Simulation summary

Mg₃ScN₃ (space group #194)
functional: r2SCAN
density: 3.14 g/cm³
energy above competing phases: 94 meV/atom
cohesive energy: 4.55 eV/atom

K₃Sb₂(NO₃)₂F₇ (space group #12)
functional: r2SCAN
hole mass (along b): 11 m_e
hole mass (along c): 16 m_e

KCd₂MnBr₈ (space group #2)
functional: HSE06
calculated least direct gap: 0.97 eV

Y3InSc4Te4 (space group I4mm)
functional: PET-OMAD-S (machine-learned potential)
highest zone-centre vibration of the computed cell: 273.0 cm⁻¹